Calculated properties

compound; symmetry; system; method; remark; result
KMg2Bi2; I4/mmm; -; r2SCAN+rVV10; -; "majority-minus-minority spin polarisation of the current 0.00 %; rms Fermi velocity 4.13 10⁵ m/s; smallest principal plasma frequency 2.13 eV; resistivity–mean free path product 27.7 10⁻¹⁶ Ω m²; (ρλ)_min (best transport axis) 14.5 10⁻¹⁶ Ω m²; highest ρλ among the transport axes 50.7 10⁻¹⁶ Ω m²"
Sr4Cu3Al; Pmm2; -; r²SCAN; -; "ω_p 3.51 eV; rms electron group velocity at E_F 4.32 ×10⁵ m/s; ρλ 19.1 ×10⁻¹⁶ Ω m²; lowest free-carrier plasma energy 2.02 eV; maximum plasma frequency 4.41 eV; product of resistivity and electron mean free path along the most favourable axis 12.7 ×10⁻¹⁶ Ω m²"
RbZn2(HPO4)(PO4); P-1; native O interstitial, in the growth limit that most favours this defect; r2SCAN with HSE06 band edges; -; "formation energy at the VBM for charge state +1 1.77 eV; formation energy at the VBM for charge state 0 2.95 eV; formation energy at the VBM for charge state -1 5.42 eV; formation energy at the VBM for charge state -2 9.52 eV"
BaY2O2; I4/mmm; -; r²SCAN; -; bulk elastic modulus 35 GPa
TlPO4·H2O; P-1; -; r2SCAN shifted to the HSE06 gap; -; "principal refractive index at 589 nm approximately along b* 1.80; real part of the refractive index at 589 nm with the electric field 13° off the a axis 1.83; refractive index at 589 nm at 9° to the c axis 1.84"
CoF2 (cobalt fluoride); Fm-3m; (111) face, F termination above Co, from the bulk band edges; HSE06; -; VBM depth below vacuum 8.21 eV
Y2Cu2O5; Pnma; -; r²SCAN; -; "elastic stiffness constant C11 172 GPa; elastic stiffness constant C12 83.7 GPa; elastic stiffness constant C13 63.8 GPa; elastic stiffness constant C22 277 GPa; elastic stiffness constant C23 91.3 GPa; elastic stiffness constant C33 174 GPa"
ZrVO4; I41/a; -; r2SCAN+U and HSE06; -; static k value 33.6
NdRu2B2; Fddd; -; r²SCAN; -; "absolute value of eQV_zz/h at the boron nucleus 1.11 MHz; B NQR frequency ν_NQR (highest line) 0.596 MHz"
CoIrP; F-43m; -; r²SCAN; -; "ratio of absorption cross-section to particle volume for a small sphere suspended in water at wavelengths of 400 to 700 nm 16 μm²/μm³; ratio of absorption cross-section to particle volume for a small sphere suspended in water at wavelengths of 700 to 1350 nm 7.1 μm²/μm³"
La4CTe; C2/c; -; r²SCAN; -; "ω_p 1.62 eV; rms electron group velocity at E_F 2.11 ×10⁵ m/s; ρλ 43.6 ×10⁻¹⁶ Ω m²; lowest free-carrier plasma energy 1.47 eV; maximum plasma frequency 1.76 eV; product of resistivity and electron mean free path along the most favourable axis 37.7 ×10⁻¹⁶ Ω m²"
KCaIBr2; Cmcm; -; HSE06; -; "calculated minimum direct band gap 4.85 eV; calculated E_g (with SOC) 4.70 eV; calculated smallest same-k valence-to-conduction gap with SOC 4.70 eV"
MgBe2H6; C2/c; species: H2, start: crystal; r2SCANh; -; first-step weight loss due to H2 release 8.33 %
monoclinic zirconium dioxide; -; missing Zr atom next to a H interstitial; PBE0; the host may rearrange around v_Zr–H_i(0); charge-state transition level (0/3-) referenced to the VBM 2.16 eV
ScPd/AlN(0001) interface; -; -; r2SCAN with HSE06 band edges; this method failed its lab check; "n-type barrier height 2.71 eV; p-type barrier height 2.90 eV"
BaSn2O3; Pnna; -; r²SCAN; -; "d_NN(Sn–O) 2.06 Å; d_NN(Ba–O) 2.65 Å"